Computed values

According to r2SCAN+U, gallium titanium fluoride (Ga2TiF8) (C2/m) has a hole effective mass along b of 0.80 m₀, a hole effective mass at 26 degrees from the direction perpendicular to the ab plane of 2.3 m₀ and a hole mass along an axis tilted 5° from [10−1] of 3.2 m₀.
According to r2SCAN+rVV10, potassium manganese hafnium selenide (K2MnHfSe4) (P2/m) has a hole effective mass along b of 0.57 m₀, a hole effective mass mh* at 3° from the (100) normal of 4.0 m₀ and a hole effective mass at 3° from the c axis of 15 m₀.
According to r2SCAN+rVV10, C4H10Cl2NOP (P2_1/c) has a hole effective mass along the a axis of 2.1 m₀, a mh* (⊥ ab plane) of 8.7 m₀ and a hole effective mass along b of 11 m₀.
At the r2SCAN meta-GGA level, RbAuO2 (Cmcm) shows a hole mass parallel to the c-axis of 0.94 m₀, a hole effective mass along b of 14 m₀ and a hole effective mass along the a axis of 22 m₀.
At the r2SCAN+rVV10 level, C14H12N2O2 (Pc) shows a hole effective mass along b of 2.8 m₀ and a mh* (⊥ ab plane) of 22 m₀.
At the r2SCAN+rVV10 level, ZnHSe (C2/m) shows a hole effective mass along b of 0.64 m₀ and a hole effective mass along the a axis of 0.65 m₀.
At the r2SCAN meta-GGA level, Rb2NaTcF6 (I4/mmm) shows a hole effective mass in the ab plane of 9.7 m₀.
According to r2SCAN+rVV10, rubidium lithium thorium telluride (Rb2Li2ThTe4) (C2/m) has a hole effective mass along b of 0.62 m₀, a hole effective mass along the a axis of 1.3 m₀ and a mh* (⊥ ab plane) of 7.5 m₀.
According to r2SCAN meta-GGA, CaHfSiO5 (C2/c) has a hole mass parallel to the c-axis of 0.53 m₀.
At the r2SCAN meta-GGA level, potassium thallium silver fluoride (KTlAgF6) (C2) shows a hole mass 19° off the a-axis of 5.4 m₀ and a hole effective mass at 19 degrees from the direction perpendicular to the ab plane of 43 m₀.
According to r2SCAN+rVV10, Rb6I3Br2Cl (C2/m) has a hole effective mass along b of 2.5 m₀, a hole mass along an axis tilted 22° from [101] of 3.3 m₀ and a hole mass along an axis tilted 19° from [10−1] of 28 m₀.
At the r2SCAN+rVV10 level, C15H16N2O5S (P-1) shows a hole mass along an axis tilted 23° from [1−11] of 23 m₀ and a hole mass along an axis tilted 24° from [110] of 42 m₀.
At the r2SCAN+rVV10 level, silver neptunium chloride (Ag3NpCl7) (Cm) shows a hole mass 9° off the a-axis of 4.9 m₀, a hole effective mass along b of 11 m₀ and a hole effective mass at 9 degrees from the direction perpendicular to the ab plane of 20 m₀.
According to r2SCAN+rVV10, cesium cerium telluride (CsCeTe4) (P4/nbm) has a hole effective mass in the ab plane of 1.4 m₀.
According to r2SCAN meta-GGA, Cu4OF6 (P1) has a hole effective mass mh* at 9° from the b* axis of 11 m₀, a hole mass along an axis tilted 19° from [10−1] of 20 m₀ and a hole effective mass mh* at 20° from the (100) normal of 30 m₀.
At the r2SCAN+rVV10 level, Tl3NdTm2Se6 (C2/m) shows a mh* (⊥ ab plane) of 0.16 m₀, a hole effective mass along the a axis of 0.44 m₀ and a hole effective mass along b of 0.44 m₀.